Calculations on V<sub>2</sub>Ta<sub>6</sub>LaSr<sub>7</sub>O<sub>24</sub> (space group No. 155) with r²SCAN yield a unit cell volume (hexagonal axes) of 1544 Å³ and a number of atoms in the cell of 120.

Calculations on Cd<sub>2</sub>NaCsAs<sub>2</sub> (space group No. 164) with HSE06 yield a unit cell volume of 172.3 Å³ and a number of formula units Z of 1.

With r²SCAN, we obtain for Sc<sub>2</sub>Ge<sub>2</sub>O<sub>7</sub> (space group No. 227) a unit cell volume (88 atoms) of 887.0 Å³.

With r2SCAN+D4, we obtain for ordered Mg<sub>0.6</sub>Zn<sub>0.4</sub>S<sub>0.6</sub>Se<sub>0.4</sub> (space group No. 8) a unit-cell volume (20 atoms) of 449.1 Å³.

Calculations on Ga<sub>5</sub>CuFeBa (space group No. 12) with PET-OMat-S (machine-learned potential) yield a volume of the conventional unit cell of 617.4 Å³ and a number of formula units Z of 4.

Calculations on AlCu<sub>3</sub> (space group No. 194) with r²SCAN yield a cell volume V of 96.56 Å³ and a number of atoms in the cell of 8.

Calculations on WCs<sub>3</sub>O<sub>3</sub>F<sub>3</sub> (space group No. 146) with TM yield a volume of the unit cell (hexagonal axes) of 635.3 Å³, a number of atoms in the cell of 30 and a volume per atom of 21.18 Å³.

With r²SCAN, we obtain for LiZn4N3 (space group Imm2) a volume of the unit cell of 175.5 Å³ and a number of atoms in the cell of 16.

Calculations on ZnLi<sub>2</sub>GeO<sub>4</sub> (space group No. 7) with HSE06 yield a volume of the unit cell of 173.9 Å³ and a number of formula units Z of 2.

With rVV10, we obtain for C<sub>4</sub>H<sub>12</sub>Ge (space group No. 62) a cell volume V of 626.6 Å³ and a number of formula units Z of 4.

With vdW-DF, we obtain for SbI4 (space group Imma) a cell volume V (Z = 4) of 946.5 Å³.

Calculations on calcite-type CoCO<sub>3</sub> with r2SCAN0 yield a unit-cell volume (hexagonal axes) of 276.3 Å³ and a number of atoms in the cell of 30.

With r2SCAN+rVV10, we obtain for GaNiPdZr (space group No. 216) a cell volume V (Z = 4) of 242.3 Å³.

Calculations on ScCo4Zn (space group F-43m) with PBEsol yield a conventional cell volume of 295.7 Å³ and a number of formula units Z of 4.

With HSE06, we obtain for Sc<sub>2</sub>(CH<sub>2</sub>O<sub>2</sub>N)(OCN)(OH)<sub>3</sub>F (space group No. 1) a volume of the unit cell of 202.7 Å³ and a number of atoms in the cell of 18.

Calculations on Mo<sub>2</sub>W<sub>3</sub>Ta<sub>2</sub> (space group No. 166) with EAM (force field) yield a conventional cell volume (hexagonal axes) of 343.5 Å³, a number of formula units Z of 3 and a volume per atom of 16.36 Å³.

Calculations on FeCr2O4 (space group I41/amd) with r2SCAN+U yield a unit-cell volume of 296.2 Å³ and a number of formula units Z of 4.

With PET-MAD-S 1.6+D3(BJ) (machine-learned potential), we obtain for H<sub>3</sub>SeBr (space group No. 160) (remark: doubtful: it relaxed to a cell whose proportions differ from the given one's by over 8%) a unit cell volume (hexagonal axes, Z = 3) of 244.4 Å³.

With HSE03, we obtain for Ga<sub>2</sub>Sc (space group No. 191) a volume of the unit cell (Z = 1) of 52.77 Å³ and a volume per atom of 17.59 Å³.

Calculations on HgSbF4 (space group P1) with r²SCAN yield a cell volume (Z = 2) of 233.2 Å³.

Calculations on Ga2PAs (space group P21/m) with WC yield a conventional cell volume (8 atoms) of 175.7 Å³.

Calculations on LuTe3 (space group Cmcm) with r2SCAN+rVV10 yield a volume of the unit cell of 465.4 Å³ and a number of atoms in the cell of 16.

With r²SCAN, we obtain for CaNi2P4 (space group Fddd) a cell volume (56 atoms) of 903.3 Å³ and a volume per atom of 16.13 Å³.

With r2SCAN+rVV10, we obtain for Heusler GaTaRu<sub>2</sub> a cell volume V (16 atoms) of 230.7 Å³.